Task: estimate the r²SCAN result for tetragonal YAu2Si2 in I4/mmm, tetragonal.
Answer: smallest silicon–silicon separation d_min 2.29 Å, nearest-neighbour Au–Si distance 2.54 Å and nearest-neighbour Y–Si distance 3.21 Å

Task: estimate the r2SCAN with HSE06 band edges result for the O_Se defect in cubic BiCoSe in P2_13, cubic (defect formation energy minimized over growth conditions).
Answer: defect formation energy at mid-gap 1.98 eV